Simulation summary

Hf₂NbVGe₂ (hafnium niobium vanadium germanide) in Immm, no. 71 by DFT-r2SCAN → ħω_p 4.06 eV, r.m.s. Fermi speed 5.09 ×10⁵ m/s, bulk resistivity × electron mean free path 16.0 ×10⁻¹⁶ Ω m², min. plasma freq. 3.44 eV, maximum plasma frequency 4.47 eV, ρλ along the most favorable axis 13.8 ×10⁻¹⁶ Ω m²
La2CoPd in Amm2 by DFT-r2SCAN → ħω_p 2.41 eV, r.m.s. Fermi speed 3.31 ×10⁵ m/s, bulk resistivity × electron mean free path 30.1 ×10⁻¹⁶ Ω m², min. plasma freq. 2.15 eV, maximum plasma frequency 2.57 eV, ρλ along the most favorable axis 27.5 ×10⁻¹⁶ Ω m²